Computed values

Within SCAN+rVV10, a neutral vacant Sb site (Va(Sb)) (next to 2 Sc and 4 Y) in Sc3Y5Sb8 [R-3m] (pure-element reservoirs, 32-atom supercell) (remark: doubtful: it includes the strain energy of another functional's geometry) is found to have a formation energy E_f of 3.3 eV.
Within r2SCAN meta-GGA, a neutral vacant La site (Va(La)) in LaSbO [P2_1/m] (in the lanthanum-rich limit) is found to have a formation energy E_f of 5.2 eV.
A neutral vacant F site (Va(F)) in NbMnF6 [Fm-3m] (in the fluorine-rich limit) was studied in r2SCAN+U, where its formation energy E_f equals 5.8 eV.
Within r2SCAN meta-GGA, a neutral vacant Ce site (Va(Ce)) in CeB2C2 [P4/mbm] (in the cerium-rich limit) is found to have a formation energy E_f of 3.5 eV.
A neutral vacant Cu site (Va(Cu)) in CuPt5 [Cmmm] (36-atom supercell, Pt-rich conditions) was studied in r2SCAN meta-GGA, where its formation energy E_f equals 0.6 eV.
Within HSE06 hybrid DFT, neutral antisite Fe on the Ni sublattice (Fe(Ni)) (site 5 of 5) in Ni8PtFe3 [P2/m] (pure-element reservoirs, 24-atom supercell) (remark: doubtful: it includes the strain energy of another functional's geometry) is found to have a formation energy E_f of 0.3 eV.
Neutral antisite Si on the Nb sublattice (Si(Nb)) in NiNbSi2 [P4/nmm] (pure-element reservoirs, 32-atom supercell) was studied in OFR2 (remark: doubtful: it includes the strain energy of another functional's geometry), where its formation energy E_f equals 4.3 eV.
A neutral vacant Ge site (Va(Ge)) in stillwellite-type lanthanum borogermanate [P3_1] (in the germanium-rich limit) was studied in r2SCAN meta-GGA, where its formation energy E_f equals 8.2 eV.
A neutral vacant C site (Va(C)) in Zr3HfCN3 [P4mm] (pure-element reservoirs, 32-atom supercell) was studied in r2SCAN meta-GGA, where its formation energy E_f equals 1.8 eV.
A neutral Bi interstitial in AgCuBiO4 [Imma] (28-atom cell, from the pure elements) was studied in r2SCAN meta-GGA, where its formation energy E_f equals -1.4 eV.
Within MACE-MPA-0 (machine-learned potential), a neutral vacant Pd site (Va(Pd)) (site 3 of 5) in SnPd14Sb [P4/mmm] (pure-element reservoirs, 32-atom supercell) is found to have a formation energy E_f of 0.6 eV.
A neutral vacant N site (Va(N)) (site 3 of 8) in RuMo4Ti3N8 [Cm] (pure-element reservoirs, 32-atom supercell) was studied in DFT (PBEsol), where its formation energy E_f equals 2.5 eV.
A neutral As vacancy in As2Te2S [R-3m] (As-rich) was studied in r2SCAN+rVV10, where its formation energy E_f equals 1.5 eV.
A neutral vacant Ti site (Va(Ti)) in Ti2PbO6 [C2/m] (in the titanium-rich limit) was studied in r2SCAN meta-GGA, where its formation energy E_f equals 13.5 eV.
A neutral interstitial H atom (H(i)) in MnMg3N3 [P-3] (pure-element reservoirs, 42-atom supercell) was studied in DFT-LDA (remark: doubtful: it includes the strain energy of another functional's geometry), where its formation energy E_f equals 0.3 eV.
A neutral vacant Sc site (Va(Sc)) in ScBaAsO5 [C2/c] (pure-element reservoirs, 32-atom supercell) was studied in r2SCAN meta-GGA (remark: doubtful: the cell isn't fully relaxed), where its formation energy E_f equals 12.9 eV.
A neutral Ca vacancy in CaNi2P2O8 [R-3] (52-atom cell, from the pure elements) was studied in DFT (PBEsol) (remark: doubtful), where its formation energy E_f equals 7.9 eV.
Within DFT (PBEsol), neutral antisite Mo on the Ta sublattice (Mo(Ta)) (site 1 of 2) in MoW2Ta2Si10 [Fmm2] (pure-element reservoirs, 45-atom supercell) is found to have a formation energy E_f of -0.2 eV.
Neutral antisite In on the Ga sublattice (In(Ga)) in GaIn4Sc5 [P4/mmm] (pure-element reservoirs, 40-atom supercell) was studied in DFT (PBEsol), where its formation energy E_f equals 0.4 eV.
Within PET-MAD-S 1.6 (machine-learned potential), a neutral Pd vacancy (site 1 of 4) in Ta2Pd9Au [P4/mmm] (24-atom cell, from the pure elements) is found to have a formation energy E_f of 1.3 eV.
A neutral Zn interstitial in CdZnTe2 [P3m1] (36-atom cell, from the pure elements) was studied in vdW-DF3-opt2 (remark: doubtful: it includes the strain energy of another functional's geometry), where its formation energy E_f equals 1.4 eV.
Within PET-OMAD-S (machine-learned potential), neutral antisite Ag on the Au sublattice (Ag(Au)) (site 2 of 3) in AgAu4Ba2Si3 [P-4m2] (pure-element reservoirs, 30-atom supercell) is found to have a formation energy E_f of 0.5 eV.
A neutral Fe vacancy (next to 11 Fe and 3 Sn) in Fe5Sn [P-3m1] (36-atom cell, Sn-rich) was studied in GAM (remark: doubtful: it includes the strain energy of another functional's geometry), where its formation energy E_f equals 1.7 eV.
Within DFT-LDA, a neutral interstitial C atom (C(i)) in Cr3V [Cmcm] (32-atom supercell, V-rich conditions) (remark: doubtful: it includes the strain energy of another functional's geometry) is found to have a formation energy E_f of 0.4 eV.
Within r2SCAN+SOC, neutral antisite Sr on the Ca sublattice (Sr(Ca)) in Zn2Ca2SrSi2 [R-3m] (pure-element reservoirs, 28-atom supercell) (remark: doubtful: it includes the strain energy of another functional's geometry) is found to have a formation energy E_f of 0.0 eV.
Within DFT (PBEsol), a neutral native Cu interstitial (Cu(i)) in Ga3Cu2La [P6/mmm] (pure-element reservoirs, 36-atom supercell) is found to have a formation energy E_f of 2.0 eV.
A neutral vacant Sb site (Va(Sb)) in AlGa2InSb4 [I-42m] (pure-element reservoirs, 32-atom supercell) was studied in r2SCAN meta-GGA, where its formation energy E_f equals 3.0 eV.
Within r2SCAN-L, a neutral vacant Y site (Va(Y)) in ZnIr3Y2 [R-3m] (pure-element reservoirs, 24-atom supercell) (remark: doubtful: it includes the strain energy of another functional's geometry) is found to have a formation energy E_f of 2.4 eV.
Within PET-MAD-S 1.6 (machine-learned potential), a neutral vacant Mg site (Va(Mg)) in Ir4ZrMg3 [Im-3m] (pure-element reservoirs, 32-atom supercell) is found to have a formation energy E_f of 3.7 eV.
Within DFT (PBEsol), a neutral vacant Eu site (Va(Eu)) in AgEuP [P6_3/mmc] (pure-element reservoirs, 24-atom supercell) is found to have a formation energy E_f of 2.9 eV.
A neutral vacant Ag site (Va(Ag)) (next to 6 Ag and 6 Cu) in AlCu5Ag6 [Amm2] (pure-element reservoirs, 36-atom supercell) was studied in r2SCAN meta-GGA, where its formation energy E_f equals 0.9 eV.
A neutral vacant S site (Va(S)) in Bi2Se2S [R-3m] (in the sulfur-rich limit) was studied in r2SCAN+rVV10, where its formation energy E_f equals 2.2 eV.